Computed values

According to DFT (r2SCAN), intermetallic ScHf₂Co (Cmcm, no. 63) has a mean Bader charge on scandium atoms of 1.33 e, a mean Bader charge on hafnium atoms of 0.51 e and a mean Bader charge on cobalt atoms of -2.35 e.
At the HSE06 + spin-orbit coupling level, free carriers (electrons) in niobium diarsenide (C2/m, no. 12) shows a thermopower at 600 K for a doping level of 1e+18 cm⁻³ of -19 uV/K, a thermopower at 600 K for a doping level of 1e+19 cm⁻³ of -26 uV/K, a thermopower at 600 K for a doping level of 1e+20 cm⁻³ of -76 uV/K and a thermopower at 600 K for a doping level of 1e+21 cm⁻³ of -48 uV/K.